Computed values

formula & space group & case & method & result \\
\hline
CaNSr & R3m, no. 160 & - & r²SCAN+rVV10 & interband ε2 (3 eV) 5.8; interband ε2 (5 eV) 3.5 \\
AlCrIrMn & F-43m, no. 216 & - & DFT-r2SCAN & states at the Fermi level per eV per atom of its element (Cr 3d) 0.76; states at the Fermi level per eV per atom of its element (Mn 3d) 0.24; states at the Fermi level per eV per atom of its element (Ir 5d) 0.29; states at the Fermi level per eV per atom of its element (Al 3p) 0.20 \\
Pnma NiGe (001)/Fm-3m Au (100), lattice match 3 & - & - & r²SCAN+rVV10 & work of separation 2.41 J/m²; shortest distance across 2.47 Å; contact potential -0.604 eV \\
F4InNa & P31, no. 144 & - & DFT-r2SCAN & energy above hull 0.0 meV/atom; cohesive energy 4.07 eV/atom; density 4.54 g/cm³ \\
MnSe8V4 (111) surface & F-43m, no. 216 & Mn-terminated, with Se beneath, from the bulk band edges & DFT-r2SCAN & surface electron affinity 5.54 eV \\
YCoB2 & Pnma & - & r²SCAN shifted to the HSE06 gap & refractive index at 589 nm (along a) 4.39; refractive index at 589 nm (along b) 5.09; refractive index at 589 nm (along c) 4.95 \\
HgNd2O4 & C2/m, no. 12 & T = 300 K & DFT-r2SCAN & lattice thermal conductivity 5.9 W/(m K); isotopically pure lattice thermal conductivity 5.9 W/(m K); lattice thermal conductivity in 100 nm grains 3.3 W/(m K); lattice thermal diffusivity 2.8 mm²/s; isochoric heat capacity 2.08 MJ/(m³ K); heat capacity weighted anharmonic linewidth percent of frequency 2.2 \\
Ag2CaGeS4 & I222, no. 23 & - & r²SCAN shifted to the HSE06 gap & refractive index at long wavelengths 2.46; electronic permittivity 6.07; refractive index at 589 nm 2.63; birefringence at long wavelengths 0.171; birefringence at 589 nm 0.234; onset of direct absorption at 1 per μm 2.69 eV \\